First-principles data

## rhombohedral CoAg (space group R-3m), biaxial ε∥ = +1.6%, (0001) plane
optB86b-vdW+SOC results
computed band gap: 0.0 eV

## triclinic ordered Sr0.5Ca0.5Sb2 (space group P-1), (001)-plane biaxial strain: +1%, cell clamped out of plane
PBEsol results
remark: without LO-TO splitting
ω_max(Γ): 169 1/cm

## Pt5Ge2 (space group C2/c), (010) surface
r2SCAN results
work function φ: 5.2 eV

## rhombohedral NbW4 (space group R-3m)
r2SCAN results
D_calc: 16.93 g/cm^3
ΔE vs. competing phases: 2 meV/atom
cohesive energy (E_coh): 7.71 eV/atom
electronic DOS g(EF): 0.37 per eV per atom

## HP-KB3O5 (space group C2/c)
r2SCAN results
energy spacing of the two uppermost valence bands: 0.06 eV

## Sc2MgHf (space group R-3m)
r2SCAN results
ε2 at 0.5 eV excluding the intraband (Drude) term: 65
ε2 at 0.75 eV excluding the intraband (Drude) term: 50
ε2 at 1 eV excluding the intraband (Drude) term: 51
ε2 at 1.25 eV excluding the intraband (Drude) term: 33
ε2 at 1.5 eV excluding the intraband (Drude) term: 26
ε2 at 2 eV excluding the intraband (Drude) term: 18

## hexagonal TiMnP (space group P-62m)
r2SCAN results
heat of formation: -1.0 eV/atom

## monoclinic Na2YSbO4 (space group P2/m)
r2SCAN results
min. optical phonon freq. at Γ (imag. as negative): -207.2 1/cm
one-third of the trace of the high-frequency dielectric tensor: 4.456
zero-frequency electronic refractive index (directional average): 2.111

## trigonal Hf4Al2CN (space group P-3m1)
r2SCAN results
R(450 nm): 47 %
R(550 nm): 45 %
R(633 nm): 45 %
R(650 nm): 45 %

## monoclinic ordered In0.25Ga0.75N (space group Cm)
r2SCAN results
average In vibrational frequency ωav: 176 1/cm
average Ga vibrational frequency ωav: 231 1/cm
average N vibrational frequency ωav: 570 1/cm

## monoclinic MoTe2 (001) deposited on CaAg (010)
r²SCAN+rVV10 results
work of separation W_sep: 1.14 J m-2
minimum interfacial distance: 3.00 Å
contact potential difference Φ(MoTe2) − Φ(CaAg): 1.86 eV

## tetragonal ordered Zr0.5Ti0.25Hf0.25N (space group I4/mmm)
SevenNet-0 (machine-learned potential) results
compression modulus: 275 GPa